Within PBEsol, Co2Ni3PtCu8 (C2) is found to have a cell volume of 316.5 Å³, a number of formula units Z of 2 and a volume per atom of 11.30 Å³.

Within PBEsol, LiBi (P4/mmm) is found to have a cell volume (Z = 1) of 46.19 Å³ and a volume per atom of 23.09 Å³.

Within HSE06, HfTi5N6 (P4/mmm) is found to have a cell volume (12 atoms) of 117.4 Å³ and a volume per atom of 9.782 Å³.

Zn4SSe2Te (Amm2) was studied in PBEsol, where its cell volume equals 366.3 Å³, its number of formula units Z equals 2 and its volume per atom equals 22.89 Å³.